First-principles data

Formula  Space group  System  Functional  Remark  Result
monoclinic InAs3O9  Cc  -  r2SCAN meta-GGA  signs depend on the cell's orientation  bare electronic contribution to r23 -0.89 pm/V; bare electronic contribution to r42 -0.91 pm/V; bare electronic contribution to r33 0.77 pm/V; bare electronic contribution to r11 -0.41 pm/V; bare electronic contribution to r13 0.33 pm/V; bare electronic contribution to r51 0.33 pm/V
rhombohedral BaIr2Cu  R3m  -1.2% (0001) biaxial strain  r²SCAN+SOC  -  near-Fermi-level density of states (DOS, window half-width ≈ 0.2 eV) 0.981 states/eV per atom; mean carrier speed at the Fermi energy 2.582 10⁵ m/s; strain energy Es 7.639 meV/atom; avg. in-plane stress (+ = tension) -4.567 GPa